Ba-Rh-Zn compound BaRhZn2 (R3m, no. 160), Co substituting for Rh (CoRh), site fraction 1/8 by r2SCAN+rVV10 => N(E) within ~0.4 eV of E_F 0.517 states/eV per atom
stishovite (SiO2) by WC => directionally averaged hole effective mass (harmonic mean) 1.191 m_e